With r²SCAN+rVV10, we obtain for TiGeTe6 in C2/m (at 300 K) a median speed (heat carriers along the worst direction) of 1.0 km/s and a median lifetime (heat carriers along the worst direction) of 59 ps. Calculations on holes in luzonite-type In3GaAs4 in P-43m with HSE06 + spin-orbit coupling yield a highest power factor over relaxation time (with a coefficient of at least 100 microvolt per K, 300 K) of 5.7 ×10¹⁰ W/(m K² s) and a highest power factor over relaxation time (with a coefficient of at least 100 microvolt per K, 600 K) of 24 ×10¹⁰ W/(m K² s). With r²SCAN+U, we obtain for Cu$_{2}$NiAsO$_{6}$ in No. 15 a mean spins with what they induce (Cu) of 1 μB and a mean spins with what they induce (Ni) of 1 μB. With r²SCAN, we obtain for the Cr 2p XPS peak of Cr$_{3}$Rh in No. 223 (reference: chromium, in space group 229) a binding energy from the Fermi level of 573.29 eV, a binding energy shift of -0.97 eV, an initial state part of the shift of -0.91 eV and a screening part of the shift of -0.06 eV. Calculations on a Hf$_{2}$CuGe$_{2}$(010) slab in No. 12 (3.8 Å film) with r²SCAN yield a surface energy of 1.82 J/m2. With PBEsol+DMFT at 600 K with U = 7.6 eV and a fixed double counting, we obtain for TiMo2Fe2Ru4Zn2Sb in I4/mmm (u: 7.6, double counting: fixed, bands: pbesol, kelvin: 600) a magnetic ions' share of the states at the poorer edge of the gap by DMFT, taken as 0 if there is no gap or a wide band sets it of 0.00 %. Calculations on Sr$_{4}$LaSe$_{5}$ in No. 139 with r²SCAN+rVV10 yield a volume of 29.8 Å³/atom. With r²SCAN+U, we obtain for Li4MnCr3O8 in C2/m a formation energy of -2.34 eV/atom.